DFT results

## Ga$_6$Co$_6$Sc [Immm, No. 71]
r2SCAN results
magnetic moment per formula unit: 0.00 μB

## Cs5HoTe4 [I41/amd]
PBE results
remark: 4f moments left out
total magnetic moment: 0.00 μB per formula unit

## γ-CuBr
r2SCAN results
net moment: 0.00 μB/formula unit

## Sc$_{31}$AuSe$_{32}$S$_{16}$ [C2/m, No. 12]
r²SCANh results
magnetic moment per formula unit: 0.00 μB

## AuBr2Cl [Pnnm]
r²SCAN+rVV10 results
magnetic moment: 0.00 μB/formula unit

## NbRuO$_4$ [I4$_1$md, No. 109]
PBEsol results
remark: the magnetic order is undecided
total magnetic moment: 0.65 μB per formula unit

## Re3FeRu2B6 [P-6m2]
r2SCAN results
net magnetic moment: 0.00 μB per formula unit

## ZnCo$_4$Hf$_3$ [R$\bar{3}$m, No. 166]
HSE06 results
total magnetic moment: 3.28 μB/formula unit

## Y$_2$Se$_3$ [Ia$\bar{3}$, No. 206]
HSE06 results
magnetic moment: 0.00 μB/formula unit

## InCd$_3$AgS$_5$ [P1, No. 1]
r2SCAN results
magnetic moment: 0.00 μB/formula unit

## Ni$_3$Pd$_3$Fe$_2$ [Pmmm, No. 47]
HISS results
magnetic moment per formula unit: 10.05 μB

## Heusler VCo$_2$Si
r2SCAN results
net magnetic moment: 3.0 μB per formula unit

## Sc8NiIn3 [P63mc]
r2SCAN results
total spin moment: 0.00 μB/formula unit

## AlMo2(BO3)3 [P-3c1]
HSE06 results
total magnetic moment per formula unit: 0.00 μB

## D022 Pt$_3$V
r2SCAN results
remark: other calculations of this phase find no net moment
magnetic moment per formula unit: 0.99 μB

## Pd$_3$Ta$_3$Te$_{14}$ [P2$_1$/m, No. 11]
r²SCAN+rVV10 results
magnetic moment per formula unit: 0.00 μB

## Fe$_3$ReY$_2$ [R$\bar{3}$m, No. 166]
r2SCAN results
net magnetic moment per f.u.: 0.00 Bohr magnetons

## PbS$_2$ [P$\bar{3}$m1, No. 164]
HSE06+D3 results
magnetic moment per formula unit: 0.00 μB

## ZnSnO2F2 [Pmma]
r2SCAN results
total magnetic moment: 0.00 μB per formula unit

## Mo$_2$CrSe$_2$S$_4$ [R3m, No. 160]
r²SCAN+rVV10 results
net magnetic moment per f.u.: 0.00 Bohr magnetons

## MnIrO4 [P2/m]
HSE06+D3(BJ) results
remark: doubtful; another spin order may be lower
total spin moment: 2.00 μB per formula unit

## C$_{30}$H$_{22}$Cl$_2$CuN$_2$O$_{12}$ [P$\bar{1}$, No. 2]
r²SCAN+rVV10 results
magnetic moment: 1.00 μB/formula unit

## VGeO$_4$ [Cmmm, No. 65]
PBEsol results
remark: other calculations of this phase find no net moment
magnetic moment: 0.97 μB per formula unit

## SrSi$_4$O$_9$ [P$\bar{6}$c2, No. 188]
r2SCAN results
total magnetic moment per formula unit: 0.00 μB